First-principles data

CaZnCd2O4 (space group No. 111) by MACE-MPA-0 (machine-learned potential) → unit-cell volume 127.7 Å³, number of formula units Z 1, volume per atom 15.96 Å³
antifluorite potassium oxide by PBEsol → unit cell volume 255.7 Å³, number of formula units Z 4, volume per atom 21.31 Å³
HfTi3 (space group P63/mmc) by r²SCAN → unit cell volume 148.7 Å³, number of atoms in the cell 8
Hf2TiSiO8 (space group No. 119) by MACE-MPA-0 (machine-learned potential) → unit cell volume (24 atoms) 281.7 Å³, volume per atom 11.74 Å³